Computed values

Formula	Space group	Method	Remark	Result
VMo2CoP4	P-3m1, no. 164	r2SCAN	With all its spins parallel, the crystal lies 25 meV per spin above this order in r2SCAN, which is far less than in the model. So its spins don't follow the model, and none of these values can be relied on	Curie–Weiss θ -391 K
Ra2MnNbO6	I4/mmm, no. 139	r2SCAN+U	-	Curie–Weiss θ -44 K
CsCr3S3	P63/m, no. 176	r2SCAN	-	Curie–Weiss θ -1410 K; speed of the fastest magnons 69 km/s
HfZr2Sb3	Cmcm, no. 63	r2SCAN	-	Curie–Weiss θ 6.7 K
Y2ScCrS6	P21/c, no. 14	r2SCAN	Some of its fitted couplings may be false, so none of these values can be relied on	Curie–Weiss θ -2.1 K
CaCu3Fe2Sb2O12	Pn-3	r2SCAN	-	Curie–Weiss θ -235 K; exchange stiffness parameter 2.3 pJ/m
KAg5F8	P1, no. 1	r2SCAN	-	Curie–Weiss θ -64 K
stannite-type Cu2CoGeS4	-	r2SCAN	-	Curie–Weiss θ -121 K
Sr3LaFe2Ta2O12	P1, no. 1	r2SCAN+U	-	Curie–Weiss θ -25 K
IrF5	C2/c	r2SCAN+rVV10	-	Curie–Weiss θ -73 K
BaRuVO6	P312	r2SCAN	-	Curie–Weiss θ -133 K
C16H16CuN4O8	P-1, no. 2	r2SCAN+rVV10	-	Curie–Weiss θ -0.22 K
Cs4AgCd3F12	I4/mmm, no. 139	r2SCAN	-	Curie–Weiss θ -10 K